r²SCAN predicts that Mg2NF in #51 has a unit cell volume (8 atoms) of 98.00 Å³ and a volume per atom of 12.25 Å³.